DFT results

[r²SCAN+rVV10] tetragonal Ta2S8I (I422, no. 97): Ta 5d partial density of states at the Fermi level per eV per Ta atom = 0.19, S 3p partial density of states at the Fermi level per eV per S atom = 0.034, I 5p partial density of states at the Fermi level per eV per I atom = 0.10
[r²SCAN] Nd2Co3Al9 (Cmcm), (110) surface, no spin: E_vac − E_F = 4.2 eV